Simulation summary

1. Fr3BeH5 [I4/mcm]: DFT-r2SCAN distance between the nearest beryllium and hydrogen atoms 1.48 Å, distance between the nearest francium and hydrogen atoms 3.01 Å